Calculated properties

Ca2NiZn (P21/m) by r2SCAN → colour CIELAB (L*) 82, colour CIELAB (a*) -1, colour CIELAB (b*) 3, colour CIELAB (C*) 3
SrRh₄Si₃ (P4/mmm) by r2SCAN → colour CIELAB (L*) 77, colour CIELAB (a*) 2, colour CIELAB (b*) 4, colour CIELAB (C*) 5